Hf2TiS3 [P-62c, no. 190] by rev-vdW-DF2 (remark: doubtful: it includes the strain energy of another functional's geometry) -> mixing energy relative to TiS and HfS in the P-6m2 structure -3.792 meV/atom